- beta-NaMnO2: r2SCAN+U shifted to the HSE06 gap index of refraction along a at a wavelength of 589 nm 2.21, n (E ∥ b, λ = 589 nm) 1.85, refractive index for 589 nm light polarised parallel to the c-axis 2.00
- C2H6N8O4 in P-1, #2: r2SCAN+rVV10 shifted to the HSE06 gap n(589 nm) at 27° from the a axis 1.43, refractive index (589 nm, 34° from c) 1.87, refractive index at 589 nm nearly normal to the ac plane 1.92
- Li3Mg5GeBi3 in R3m, #160: r2SCAN+rVV10 shifted to the HSE06 gap index of refraction at 589 nm for light polarized perpendicular to the c-axis 4.20, refractive index for 589 nm light polarised parallel to the c-axis 4.11
- MgP6N12H4 in Cmce, #64: r2SCAN shifted to the HSE06 gap index of refraction along a at a wavelength of 589 nm 1.96, n (E ∥ b, λ = 589 nm) 1.97, refractive index for 589 nm light polarised parallel to the c-axis 1.93
- BaAs2Se4 in Cc, #9: r2SCAN+rVV10 shifted to the HSE06 gap n (E ∥ b, λ = 589 nm) 3.52, refractive index (589 nm, 12° from c) 3.68, n(589 nm) at 36° from the a axis 4.05
- C5H5N5O2 in P-1: r2SCAN+rVV10 shifted to the HSE06 gap refractive index at 589 nm nearly normal to the bc plane 1.52, refractive index for 589 nm light polarised parallel to the c-axis 2.15, n(589 nm) at 6° from the b axis 3.14
- AgGaSeS in I212121, #24: r2SCAN shifted to the HSE06 gap index of refraction along a at a wavelength of 589 nm 2.87, n (E ∥ b, λ = 589 nm) 2.84, refractive index for 589 nm light polarised parallel to the c-axis 2.78
- PtTe2F in C2/m, #12: r2SCAN shifted to the HSE06 gap+SOC refractive index (589 nm, 34° from c) 3.66, n(589 nm) at 47° from the a axis 4.15, n (E ∥ b, λ = 589 nm) 4.76